Computed values

r2SCAN with spin–orbit coupling gives electron carriers in orthorhombic ZnSb in Pbca (remark: The undoped crystal's own electrons and holes change the coefficient by 10 μV/K or more up to 10¹⁹ per cm³ at 600 K and up to 10¹⁹ at 900 K, and the second set's often at heavier doping and lower temperature too. Those values hang on the gap, and on giving electrons and holes the same relaxation time. r2SCAN usually makes a gap too narrow. HSE06 gives these bands a gap of 0.57 eV) a Seebeck coefficient at 600 K (doping 1e+18 per cm³) of -254 μV/K, a Seebeck coefficient at 600 K (doping 1e+19 per cm³) of -347 μV/K, a Seebeck coefficient at 600 K (doping 1e+20 per cm³) of -180 μV/K and a Seebeck coefficient at 600 K (doping 1e+21 per cm³) of -84 μV/K.

r2SCAN gives ordered VW0.2Mo0.8 in P4/mmm an elastic constant (C11) of 401 GPa, an elastic constant (C12) of 162 GPa, an elastic constant (C13) of 163 GPa, an elastic constant (C33) of 399 GPa, an elastic constant (C44) of 41.9 GPa and an elastic constant (C66) of 43.5 GPa.

r2SCAN+U predicts that Mn4CsO8 in C2/m has a bulk over shear modulus of 1.98, a longitudinal sound speed of 4.87 km/s, a transverse sound speed of 2.68 km/s, a mean sound speed of 2.99 km/s, a Debye temperature of 351 K and a minimum lattice thermal conductivity of 0.89 W/(m K).

r2SCAN gives LaRh3Pt2 in P6/mmm a field gradient Vzz (La) of 12.5 ×10²¹ V/m², a field gradient's asymmetry (La) of 0.00, a quadrupole coupling size (La) of 62.2 MHz and a highest NQR line (La) of 13.3 MHz.

r2SCAN+rVV10 predicts that NbAg2RbBr8 in P-1 has a mean Bader charge (Rb) of 0.87 e, a mean Bader charge (Ag) of 0.51 e, a mean Bader charge (Nb) of 2.13 e and a mean Bader charge (Br) of -0.50 e.

r2SCAN predicts that Ti8In in I4/mmm has a field gradient Vzz (In) of -2.23 ×10²¹ V/m², a field gradient's asymmetry (In) of 0.10, a quadrupole coupling size (In) of 41.6 MHz and a highest NQR line (In) of 6.93 MHz.

r2SCAN predicts that MgZr2Ir3 in P4/mmm (remark: metallic, and in good metals electrons carry most of the heat) has a bulk over shear modulus of 2.68, a longitudinal sound speed of 4.43 km/s, a transverse sound speed of 2.21 km/s, a mean sound speed of 2.48 km/s, a Debye temperature of 287 K and a minimum lattice thermal conductivity of 0.75 W/(m K).

r2SCAN+rVV10 predicts that GaMnCuSe3 in Cm has a shear modulus of 22 GPa and a Young's modulus of 60 GPa.

r2SCAN gives Eu2TiO5 in Pnma (at 600 K) a lattice thermal conductivity within one 100 nm grain (a) of 1.8 W/(m K), a lattice thermal conductivity within one 100 nm grain (b) of 3.6 W/(m K) and a lattice thermal conductivity within one 100 nm grain (c) of 1.7 W/(m K).

HSE06 gives LiSbS2 in R-3 an electronic permittivity of 6.97, a refractive index of 2.64, a birefringence of 0.370, a reflectance below the gap of 0.203 and an electronic polarisability of 14.1 Å³ per formula unit.

r2SCAN predicts that PtMg3Sr in P21/m has a nearest neighbours (Mg–Pt) of 2.65 Å and a nearest neighbours (Sr–Pt) of 3.10 Å.

r2SCAN+rVV10 predicts that the Immm Nb3B4(001)/Fm-3m Co2MnSi(110) interface has a work of separation of 4.00 J/m², a shortest distance across of 2.35 Å and a contact potential of -0.97 eV.

r2SCAN gives Mo6V5Zr in Immm a reflectance (450 nm) of 56 %, a reflectance (550 nm) of 61 %, a reflectance (633 nm) of 61 % and a reflectance (650 nm) of 61 %.

r2SCAN+U gives MoFe2O4 in C2/m a mean on site force constant (Fe) of 230 N/m, a mean on site force constant (Mo) of 350 N/m and a mean on site force constant (O) of 197 N/m.

MS1 predicts that Heusler Co2TiGe (in the unit cell of TiCo2Si) has a net moment of 0.50 μB/atom. Measurements on unstrained Co2TiGe (L2_1, Fm-3m) find a saturation moment per atom of 0.485 μB.

r2SCAN+rVV10 predicts that Li2GeTe3(110) surface in Cmc21 has a surface energy of 0.34 J/m2.